Task: estimate the DFT-r2SCAN result for Co$_{4}$YB$_{4}$(101) in P4$_{2}$/nmc, No. 137 (terminated by a half-occupied layer of Y$_{2}$B$_{2}$, with Co, Co$_{2}$B$_{3}$, Co, Co, Co$_{2}$B$_{3}$, Co, Y$_{2}$B$_{2}$ and Co beneath).
Answer: work function 3.41 eV

Q: What does DFT-r2SCAN give for orthorhombic cesium chlorochromate in Pnma?
A: The shear modulus is 7.2 GPa, the Young's modulus is 18.4 GPa, the Poisson ratio is 0.28, the density is 3.41 g/cm³, the hydrostatic bulk modulus is 14.1 GPa and the universal anisotropy index is 0.86.

Task: estimate the r2SCAN+rVV10 result for Er(0001) (P6$_{3}$/mmc) on top of AlN(0001)A (P6$_{3}$mc).
Answer: shortest distance across 2.23 Å and interface dipole 0.316 eV

Q: What does r2SCAN+U give for WSnMnO$_{6}$ in P$\bar{3}$1c, No. 163?
A: The bulk modulus is 125 GPa.

Q: What does DFT-r2SCAN give for Mg3Pd2Ga7 in R-3m?
A: The interband ε2 (0.5 eV) is 176, the interband ε2 (0.75 eV) is 94, the interband ε2 (1 eV) is 49, the interband ε2 (1.25 eV) is 32, the interband ε2 (1.5 eV) is 28 and the interband ε2 (2 eV) is 24.

Task: estimate the DFT-r2SCAN result for Al$_{2}$Mg$_{2}$Ba in I4/mmm, No. 139.
Answer: width of hyperbolic range 0.00 eV and mean interband ε2 from 800 to 2500 nm 20

Q: What does DFT-r2SCAN give for Mn4Ni4GeSi3 in Pm?
A: The mean Bader basin volume (Mn) is 11.0 Å³, the mean Bader basin volume (Ni) is 12.3 Å³, the mean Bader basin volume (Ge) is 15.0 Å³ and the mean Bader basin volume (Si) is 13.0 Å³.

Q: What does DFT-r2SCAN give for PtSr$_{3}$O$_{6}$ in R$\bar{3}$, No. 148?
A: The vibrational free energy (50 K) is 54 meV/atom, the vibrational free energy (100 K) is 51 meV/atom, the vibrational free energy (200 K) is 39 meV/atom, the vibrational free energy (298 K) is 19 meV/atom, the vibrational free energy (600 K) is -83 meV/atom and the vibrational free energy (1000 K) is -274 meV/atom.